Computed values

compound & space group & method & remark & result \\
\hline
tetragonal Pd9In & I4/mmm & DFT (PBE) & - & magnetic moment 0.00 μB per formula unit \\
orthorhombic KCrO2 & Cmcm & PBEsol+U & - & total spin moment per formula unit 0.00 μB \\
monoclinic AlNbO4 & C2/m & DFT (r2SCAN) & - & net magnetic moment 0.00 μB per formula unit \\
orthorhombic Sr4Pt & Cmce & DFT (r2SCAN) & - & total magnetic moment 0.00 μB/formula unit \\
monoclinic HgB2S4 & P21/c & r2SCAN+rVV10 & - & total spin moment 0.00 μB/formula unit \\
TiV2 & I4/mmm & DFT (r2SCAN) & - & total magnetic moment per formula unit 0.00 Bohr magnetons \\
cubic CrRu & Pm-3m & DFT (r2SCAN) & other calculations of this phase find no net moment & total magnetic moment per formula unit 2.16 Bohr magnetons \\
orthorhombic TlNO2 & Cmc21 & DFT (PBEsol) & - & total spin moment per formula unit 0.00 μB \\
orthorhombic ErScSeS2 & Pnma & DFT (r2SCAN) & 4f moments left out & magnetic moment 0.00 μB per formula unit \\
trigonal CsCrVCl6 & P312 & DFT (r2SCAN) & - & net magnetic moment 6.00 μB per formula unit \\
orthorhombic BeH2 & Ibam & DFT (r2SCAN) & - & total magnetic moment 0.00 μB per formula unit \\
orthorhombic MnRhSi & Pnma & DFT (r2SCAN) & - & net magnetic moment 3.83 μB/formula unit \\
orthorhombic Cu2CoSiSe4 & Pmn21 & DFT (PBEsol) & not the ground state & net magnetic moment 2.83 μB per formula unit \\
orthorhombic MgWO4 & Cmmm & DFT (r2SCAN) & - & total magnetic moment per formula unit 0.00 Bohr magnetons \\
hexagonal LiBC & P63/mmc & DFT (r2SCAN) & - & magnetic moment 0.00 μB per formula unit \\
tetragonal Be3CoO4 & I-42m & DFT (PBE) & other calculations of this phase find no net moment & total spin moment 3.00 μB/formula unit \\
FrPdF3 & Pm-3m & DFT (r2SCAN) & - & magnetic moment per formula unit 0.00 μB \\
Cr6RuSi & Pm-3 & DFT (r2SCAN) & - & magnetic moment 0.00 μB per formula unit \\
orthorhombic BaAu2GeS4 & I222 & DFT (r2SCAN) & - & magnetic moment per formula unit 0.00 μB \\
tetragonal Zr2VAg & P4/mmm & DFT (r2SCAN) & - & total spin moment 0.00 μB per formula unit \\
CsScI3 & P63/mmc & vdW-DF-cx & - & net magnetic moment 0.00 μB/formula unit \\
orthorhombic ReAl2 & Fddd & DFT (r2SCAN) & the magnetic order is undecided & net magnetic moment 0.50 μB per formula unit \\
RePt & P4/mmm & DFT (r2SCAN) & - & magnetic moment per formula unit 0.00 μB \\
LaAlO3 & Imma & DFT (r2SCAN) & - & net magnetic moment 0.00 μB/formula unit \\